SrAl2Ge2 (P-3m1), on the lattice of SrAl2Si2 by DFT-PBEsol (remark: doubtful) -> Drude ħω_p (ab-plane component) 1.995 eV
β-AlLi (#227), +3% uniaxial strain along [111] by DFT (r2SCAN) (remark: doubtful) -> Drude ħω_p (ab-plane component) 2.456 eV
BaSi2 (barium silicide) (#166) by DFT-PBEsol (remark: doubtful) -> Drude ħω_p (ab-plane component) 2.777 eV